r2SCAN+rVV10 run on Y2ZrSb3 (I4/mmm) finished: centroid of the occupied Sb 5p PDOS (E_F = 0) = -2.98 eV
r2SCAN run on cubic CuGa5O8 (F-43m, #216) finished: centroid of the occupied Cu 3d PDOS (E_F = 0) = -0.41 eV, 4s orbital population per Ga atom (occupied states) = 0.5, centroid of the occupied Ga 4s PDOS (E_F = 0) = -8.77 eV, 4p orbital population per Ga atom (occupied states) = 0.7, centroid of the occupied Ga 4p PDOS (E_F = 0) = -6.77 eV
r2SCAN run on hexagonal Hf3GeC2 (P63/mmc, #194) finished: centroid of the occupied C 2p PDOS (E_F = 0) = -3.64 eV
r2SCAN+rVV10 run on tetragonal La2MgBi4 (P-4m2, #115) finished: centroid of the occupied Bi 6p PDOS (E_F = 0) = -1.81 eV
r2SCAN run on rhombohedral Y8GaP3Se4 (R-3m, #166) finished: centroid of the occupied P 3p PDOS (E_F = 0) = -3.23 eV, 4p orbital population per Se atom (occupied states) = 4.7, centroid of the occupied Se 4p PDOS (E_F = 0) = -4.59 eV
r2SCAN+rVV10 run on monoclinic Ba2InBiSb (P21/m, #11) finished: centroid of the occupied Sb 5p PDOS (E_F = 0) = -2.09 eV
r2SCAN run on tetragonal LaMn2As2 (I4/mmm, #139) finished: centroid of the occupied As 4s PDOS (E_F = 0) = -11.77 eV, 4p orbital population per As atom (occupied states) = 4.0, centroid of the occupied As 4p PDOS (E_F = 0) = -3.73 eV
r2SCAN run on hexagonal SnTa3Se6 (P63/mcm, #193) finished: centroid of the occupied Se 4p PDOS (E_F = 0) = -3.67 eV
r2SCAN+rVV10 run on NpSbTe (P4/nmm) finished: centroid of the occupied Sb 5p PDOS (E_F = 0) = -2.77 eV, 5s orbital population per Te atom (occupied states) = 1.6, centroid of the occupied Te 5s PDOS (E_F = 0) = -10.94 eV, 5p orbital population per Te atom (occupied states) = 4.3, centroid of the occupied Te 5p PDOS (E_F = 0) = -2.61 eV
r2SCAN run on monoclinic MnIn2Ti2S6 (C2/m, #12) finished: centroid of the occupied Ti 3d PDOS (E_F = 0) = -3.70 eV, 3p orbital population per S atom (occupied states) = 4.7, centroid of the occupied S 3p PDOS (E_F = 0) = -3.85 eV
r2SCAN+rVV10 run on rhombohedral La8SnBi4Te3 (R-3m, #166) finished: centroid of the occupied Te 5s PDOS (E_F = 0) = -12.02 eV, 5p orbital population per Te atom (occupied states) = 4.4, centroid of the occupied Te 5p PDOS (E_F = 0) = -3.79 eV
r2SCAN+rVV10 run on Y6Sb5Se (C2/m) finished: centroid of the occupied Se 4p PDOS (E_F = 0) = -4.52 eV
r2SCAN+rVV10 run on rhombohedral La8Ge3SbTe4 (R-3m, #166) finished: centroid of the occupied Ge 4p PDOS (E_F = 0) = -1.17 eV, 5s orbital population per Sb atom (occupied states) = 1.5, centroid of the occupied Sb 5s PDOS (E_F = 0) = -9.03 eV, 5p orbital population per Sb atom (occupied states) = 3.7, centroid of the occupied Sb 5p PDOS (E_F = 0) = -2.14 eV, 5s orbital population per Te atom (occupied states) = 1.6
r2SCAN+rVV10 run on orthorhombic La4Bi2AsS (Imma, #74) finished: centroid of the occupied Bi 6p PDOS (E_F = 0) = -2.02 eV, 4s orbital population per As atom (occupied states) = 1.5, centroid of the occupied As 4s PDOS (E_F = 0) = -10.44 eV, 4p orbital population per As atom (occupied states) = 3.8, centroid of the occupied As 4p PDOS (E_F = 0) = -2.56 eV, 3p orbital population per S atom (occupied states) = 4.6
r2SCAN+rVV10 run on Ba2InBiAs (P21/m) finished: centroid of the occupied As 4p PDOS (E_F = 0) = -2.01 eV
r2SCAN run on orthorhombic LaMn2SiC (Cmcm, #63) finished: centroid of the occupied Si 3p PDOS (E_F = 0) = -2.98 eV, 2p orbital population per C atom (occupied states) = 3.3, centroid of the occupied C 2p PDOS (E_F = 0) = -3.14 eV
r2SCAN run on monoclinic MnPa2SeS4 (C2/m, #12) finished: centroid of the occupied Se 4p PDOS (E_F = 0) = -3.61 eV, 3p orbital population per S atom (occupied states) = 4.5, centroid of the occupied S 3p PDOS (E_F = 0) = -4.01 eV
r2SCAN run on monoclinic Na3Np2VSe6 (C2/m, #12) finished: centroid of the occupied Se 4p PDOS (E_F = 0) = -2.83 eV
r2SCAN+rVV10 run on rhombohedral Bi4SeS2 (R-3m, #166) finished: centroid of the occupied S 3p PDOS (E_F = 0) = -3.70 eV
r2SCAN run on tetragonal Ba3Sn4Bi (I4/mcm, #140) finished: centroid of the occupied Bi 6s PDOS (E_F = 0) = -9.66 eV, 6p orbital population per Bi atom (occupied states) = 4.6, centroid of the occupied Bi 6p PDOS (E_F = 0) = -0.99 eV
r2SCAN run on LiNiPa2S5 (Cmc21) finished: centroid of the occupied S 3p PDOS (E_F = 0) = -3.93 eV
r2SCAN+rVV10 run on orthorhombic Ag2SbSe3 (Cmc21, #36) finished: centroid of the occupied Se 4p PDOS (E_F = 0) = -2.83 eV
r2SCAN+rVV10 run on NaCl-type AmSb finished: centroid of the occupied Sb 5p PDOS (E_F = 0) = -1.63 eV
r2SCAN+rVV10 run on tetragonal GaBi (P4/nmm, #129) finished: centroid of the occupied Bi 6p PDOS (E_F = 0) = -2.76 eV